With r2SCAN+SOC, we obtain for GaLaY₂N (space group No. 123) a volume of the conventional unit cell (Z = 1) of 114.8 Å³.

Calculations on LaBSe₃ (space group No. 14) with r2SCAN yield a unit cell volume of 482.2 Å³ and a number of atoms in the cell of 20.

With r2SCAN+D3(BJ)-ATM+SOC, we obtain for LuTeH (space group P-6m2) a cell volume of 54.13 Å³ and a number of atoms in the cell of 3.

With PBEsol, we obtain for Al₄CdP₄Te (space group No. 160) a unit cell volume (hexagonal axes) of 677.7 Å³ and a number of atoms in the cell of 30.

With PET-OMat-S (machine-learned potential), we obtain for ZrZnCu₂Se₄ (space group No. 42) a conventional cell volume of 756.1 Å³, a number of atoms in the cell of 32 and a volume per atom of 23.63 Å³.

Calculations on rock-salt hafnium nitride (space group No. 225) with SevenNet-0 (machine-learned potential) yield a cell volume (Z = 4) of 93.41 Å³.

With r2SCAN+rVV10, we obtain for WOBr4 (space group P1) a cell volume of 156.9 Å³ and a number of formula units Z of 1.

With r2SCAN, we obtain for Y2Ag2Te3Se (space group P-3m1) a cell volume of 446.0 Å³ and a number of formula units Z of 2.

Calculations on ZnCo₃Ti₄ (space group No. 47) with r2SCAN yield a volume of the unit cell of 110.6 Å³ and a number of formula units Z of 1.

With r2SCAN, we obtain for PbPd₂Lu₂ (space group No. 127) a unit cell volume (10 atoms) of 212.8 Å³.

With rMS-RPBEl, we obtain for Ba2BiAsO6 (space group Fm-3m) a unit cell volume (40 atoms) of 598.2 Å³.

Calculations on Al₄InN₂P₃ (space group No. 160) with PBEsol yield a volume of the unit cell (hexagonal axes) of 515.1 Å³ and a number of atoms in the cell of 30.